DFT results

Within PBEsol, Zr2NiZnAl2 in C2/m is found to have a unit-cell volume of 197.8 Å³ and a number of atoms in the cell of 12.

Within r²SCAN+D3(BJ), AuAlS2 in Pccm is found to have a volume of the unit cell of 175.9 Å³ and a number of formula units Z of 2.

Within HSE06, Sc2GeTe in P63/mmc is found to have a unit cell volume of 186.4 Å³ and a number of formula units Z of 2.

Ca3Co7Ni2B6 in Cmmm was studied in r2SCAN, where its volume of the unit cell (36 atoms) equals 384.8 Å³.

Hg2MgSeTe2 in I-4m2 was studied in PBEsol, where its volume of the unit cell equals 387.3 Å³, its number of formula units Z equals 2 and its volume per atom equals 32.28 Å³.

Within PET-OMat-S (machine-learned potential), IrRu3 in Pm-3m is found to have a unit cell volume (4 atoms) of 55.84 Å³ and a volume per atom of 13.96 Å³.

Fe2Zn in I41/amd was studied in r2SCAN, where its conventional cell volume (Z = 8) equals 294.2 Å³.

RbKCdO2 in I4mm was studied in revTPSS, where its unit cell volume equals 235.9 Å³ and its number of atoms in the cell equals 10.

Zn7PbSe7Te in P3m1 was studied in PBEsol, where its conventional cell volume equals 394.3 Å³ and its number of atoms in the cell equals 16.

SrCaIr4Ge4 in Cmmm was studied in BEEF-vdW, where its cell volume equals 381.5 Å³ and its number of formula units Z equals 2.

Within r²SCAN+rVV10, ErNb4Se8 in P63/mmc is found to have a unit cell volume (Z = 2) of 588.1 Å³.

MgMoBr6 in R-3 was studied in r2SCAN, where its volume of the unit cell (hexagonal axes) equals 656.9 Å³ and its number of formula units Z equals 3.

Within PBEsol, Y4AgHg2Ga in R-3m is found to have a cell volume (hexagonal axes) of 568.3 Å³ and a number of formula units Z of 3.

Mg2Hg2S3Te in R3m was studied in MACE-MPA-0+D3(BJ) (machine-learned potential), where its volume of the unit cell (hexagonal axes) equals 645.0 Å³ and its number of formula units Z equals 3.

PtPd2Au in R-3m was studied in r2SCAN, where its cell volume (hexagonal axes) equals 187.3 Å³ and its number of atoms in the cell equals 12.

ordered Mg0.2Cd0.4Hg0.4Te in R3m was studied in r2SCAN, where its unit cell volume (hexagonal axes) equals 1052 Å³ and its number of atoms in the cell equals 30.